crystal, space group, theory, remark, result
C₇H₅N₅, P2₁/m, r²SCAN+rVV10, -, unit cell volume (Z = 2) 341.0 Å³; volume per atom 10.03 Å³
Ni₃Ag₆In₂, C2/m, HSE12s+SOC, -, unit cell volume (22 atoms) 355.5 Å³; volume per atom 16.16 Å³
Na₅Pu₃O₁₂, R3, r2SCAN, -, "unit cell volume (hexagonal axes, Z = 3) 830.4 Å³; volume per atom 13.84 Å³"
HfNbFe₃Al, R3m, PBEsol, -, unit cell volume (hexagonal axes) 246.1 Å³; number of formula units Z 3
MgPd₂Sn, Fm3̄m, r2SCAN, -, unit cell volume 267.2 Å³; number of atoms in the cell 16; volume per atom 16.70 Å³
NaLaS2, R-3m, r²SCAN+rVV10, -, unit cell volume (hexagonal axes) 301.4 Å³; number of atoms in the cell 12
CdIn₂SnO₆, P6̄m2, r²SCAN+rVV10, -, unit cell volume 136.0 Å³; number of formula units Z 1; volume per atom 13.60 Å³
Ba₂Sb, I4/mmm, PBEsol, -, unit cell volume 491.9 Å³; number of atoms in the cell 12
Ba₆Pt₂As, C2/m, r²SCAN+rVV10, -, unit cell volume 841.9 Å³; number of atoms in the cell 18
CsRbPtH₂, R3m, r²SCAN+rVV10, -, unit cell volume (hexagonal axes) 439.6 Å³; number of atoms in the cell 15
MnFePtPd, Pmmm, PBE, not the ground state, unit cell volume 57.76 Å³; number of formula units Z 1
LaBi₂, Cmmm, PBE+D3(BJ), -, unit cell volume 379.2 Å³; number of atoms in the cell 12
EuSrO₂, P2/m, r2SCAN, -, unit cell volume 200.0 Å³; number of atoms in the cell 12
FePt₄Pd, P4/mmm, PET-OMat-S (machine-learned potential), -, unit cell volume (6 atoms) 90.00 Å³
VCr₂SiC₄, P3m1, MACE-MPA-0 (machine-learned potential), -, unit cell volume 81.44 Å³; number of formula units Z 1
InPbTe2, P4/mmm, PBEsol, -, unit cell volume 125.4 Å³; number of formula units Z 1; volume per atom 31.34 Å³